Calculated properties

Formula	Symmetry	Theory	Remark	Result
Li2GeS3 (lithium metathiogermanate)	Imm2	DFT (PBEsol)	-	volume of the unit cell 237.9 Å³; number of formula units Z 2
RhBaGe	Pnma	r2SCAN meta-GGA	-	unit cell volume (Z = 4) 328.6 Å³
YLuO4	Cm	MACE-MPA-0 (machine-learned potential)	-	volume of the conventional unit cell (Z = 2) 152.9 Å³; volume per atom 12.74 Å³
K4Ni3Si12P8	Pm-3n	r2SCAN meta-GGA	-	cell volume V 1005 Å³; number of formula units Z 2; volume per atom 18.62 Å³
Sn2CaS3	I4/mmm	r2SCAN+SOC	-	unit cell volume (Z = 2) 290.7 Å³
CsPbBr3 (cesium lead bromide)	Cmcm	PET-OMAD-S (machine-learned potential)	-	cell volume V (Z = 4) 742.7 Å³
W2MoV8Hf	P3m1	r2SCAN meta-GGA	-	unit cell volume (Z = 1) 175.0 Å³
mullite-type Fe4Bi2O9	-	revPBE+D3	D3 may have made this false	unit cell volume 406.5 Å³; number of atoms in the cell 30
RhNiSr2O6	I4/m	r2SCAN meta-GGA	-	cell volume 237.2 Å³; number of atoms in the cell 20
Al3NiLa	I4mm	DFT (PBEsol)	-	volume of the conventional unit cell (10 atoms) 188.7 Å³
ScAlO3 (scandium aluminate)	R32	rigid-ion Morse (force field)	-	cell volume (hexagonal axes, Z = 6) 303.0 Å³
NiCo2Ti2Si4	P3m1	MACE-MPA-0 (machine-learned potential)	-	volume of the unit cell (Z = 1) 124.8 Å³
PbSn	Fm-3m	DFT (PBE)	-	unit cell volume (8 atoms) 253.6 Å³; volume per atom 31.70 Å³
SnNi2Au	P4/mmm	HSE06 hybrid DFT	-	conventional cell volume 57.55 Å³; number of atoms in the cell 4
LiAuB2C2	P-3m1	DFT (PBEsol)	-	cell volume V 61.73 Å³; number of formula units Z 1; volume per atom 10.29 Å³
C10H11BrN3O3Re	P-1	r2SCAN+rVV10	-	unit cell volume (Z = 2) 629.3 Å³
B6P	R-3m	r2SCAN+rVV10	-	unit cell volume (hexagonal axes) 365.0 Å³; number of atoms in the cell 42
ordered In0.5Ga0.25Al0.25As	P-4m2	DFT (PBEsol)	-	cell volume (8 atoms) 202.9 Å³
Zr8O13	R-3	vdW-DF2	-	conventional cell volume (hexagonal axes) 976.3 Å³; number of atoms in the cell 63; volume per atom 15.50 Å³
HfZrTa4Mo2C6	Pm	PET-OMat-S (machine-learned potential)	-	conventional cell volume 175.3 Å³; number of atoms in the cell 14; volume per atom 12.52 Å³
Zr3Sc2N4	C2/m	r2SCAN meta-GGA	-	cell volume V (18 atoms) 238.1 Å³
Sb2SeTe2	R3m	vdW-DF-C09	-	unit cell volume (hexagonal axes) 459.5 Å³; number of formula units Z 3
MgCdS2	P4/mmm	r2SCAN+rVV10	-	conventional cell volume (4 atoms) 75.76 Å³
ScGe (scandium monogermanide)	Cmcm	DFT (PBEsol)	-	unit cell volume (Z = 4) 150.9 Å³
Ag2SrO2	I4_1/amd	LDA+U	-	volume of the conventional unit cell (Z = 4) 312.3 Å³
Al2Au7Cu2	Immm	r2SCAN meta-GGA	-	conventional cell volume 358.8 Å³; number of atoms in the cell 22
orthorhombic VCaO3	Pnma	r2SCAN meta-GGA	-	unit cell volume 211.4 Å³; number of atoms in the cell 20; volume per atom 10.57 Å³
PbPdSr4	Pmn2_1	DFT (PBE)	-	unit cell volume (Z = 2) 447.3 Å³
SrB2Te4	Cccm	revPBE0	-	unit cell volume (Z = 4) 827.9 Å³
Ge5SiN8	Pm	PET-OMat-S (machine-learned potential)	-	cell volume 172.7 Å³; number of formula units Z 1
In8Ni7Pr4	Cmmm	r2SCAN meta-GGA	-	volume of the unit cell (Z = 4) 1534 Å³
GaSeF	C2/m	vdW-DF-cx	-	conventional cell volume 233.5 Å³; number of formula units Z 4